With r2SCAN, we obtain for Co₂BeSi [Fm3̄m] a shear modulus of 137 GPa and a Young's modulus of 346 GPa. With r2SCAN+rVV10, we obtain for Rb₂TeSe₄ [C2/m] a shear modulus of 11.9 GPa, a Young's modulus of 30.0 GPa, a Poisson ratio of 0.26, a density of 4.57 g/cm³, a hydrostatic bulk modulus of 20.2 GPa and a universal anisotropy index of 0.92. Calculations on C₁₀H₂₀MgO₁₂ [P1̄] with r2SCAN+rVV10 yield a shear modulus of 11.6 GPa, a Young's modulus of 30.3 GPa, a Poisson ratio of 0.30, a density of 1.67 g/cm³, a hydrostatic bulk modulus of 21.2 GPa and a universal anisotropy index of 5.8. Calculations on Ba₆Ti₇Ta₉O₄₂ [P3] with r2SCAN yield a shear modulus of 84 GPa and a Young's modulus of 213 GPa. With r2SCAN, we obtain for Ag₄CdFe₂SnO₈ [P1] a shear modulus of 33 GPa and a Young's modulus of 92 GPa. With r2SCAN+rVV10, we obtain for YScIn [P6₃/mmc] a shear modulus of 40 GPa and a Young's modulus of 99 GPa. With r2SCAN, we obtain for CoPdBe [I4mm] a shear modulus of 89 GPa and a Young's modulus of 228 GPa. With r2SCAN, we obtain for La₃Ga₂P [Cmmm] a shear modulus of 31 GPa and a Young's modulus of 79 GPa. Calculations on Hf₃Ni₂Au₃ [P6̄2m] with r2SCAN yield a shear modulus of 62.7 GPa, a Young's modulus of 167 GPa, a Poisson ratio of 0.33, a density of 15.2 g/cm³, a hydrostatic bulk modulus of 165 GPa and a universal anisotropy index of 0.19. With r2SCAN, we obtain for CaYCuS₃ [Pnma] a shear modulus of 34.8 GPa, a Young's modulus of 88.3 GPa, a Poisson ratio of 0.27, a density of 3.87 g/cm³, a hydrostatic bulk modulus of 62.8 GPa and a universal anisotropy index of 0.47. With r2SCAN, we obtain for NbWB₂ [Pmc2₁] a shear modulus of 197 GPa, a Young's modulus of 488 GPa, a Poisson ratio of 0.24, a density of 11.4 g/cm³, a hydrostatic bulk modulus of 314 GPa and a universal anisotropy index of 0.16. With r2SCAN, we obtain for Sc2BiAs [P63/mmc] a shear modulus of 46.1 GPa, a Young's modulus of 115 GPa, a Poisson ratio of 0.25, a density of 6.53 g/cm³, a hydrostatic bulk modulus of 76.4 GPa and a universal anisotropy index of 0.43. In experiments on Ga2GeO5 (Pnnm), the density is 4.98 g/cm³. Calculations on Ga₂GeO₅ [Pnnm] with r2SCAN yield a shear modulus of 62.8 GPa, a Young's modulus of 163 GPa, a Poisson ratio of 0.30, a density of 4.94 g/cm³, a hydrostatic bulk modulus of 129 GPa and a universal anisotropy index of 0.31. Calculations on Ba₂CaAg₃Bi₄ [P4̄m2] with r2SCAN+rVV10 yield a shear modulus of 20.6 GPa, a Young's modulus of 53.8 GPa, a Poisson ratio of 0.31, a density of 7.99 g/cm³, a hydrostatic bulk modulus of 46.3 GPa and a universal anisotropy index of 0.04. Calculations on AgSb₂Se₄ [C2/m] with r2SCAN+rVV10 yield a shear modulus of 16.3 GPa, a Young's modulus of 43.7 GPa, a Poisson ratio of 0.34, a density of 6.16 g/cm³, a hydrostatic bulk modulus of 42.5 GPa and a universal anisotropy index of 1.1. With r2SCAN+rVV10, we obtain for AgMgGaSe₃ [Cm] a shear modulus of 15.2 GPa, a Young's modulus of 41.8 GPa, a Poisson ratio of 0.38, a density of 4.84 g/cm³, a hydrostatic bulk modulus of 55.5 GPa and a universal anisotropy index of 1.8.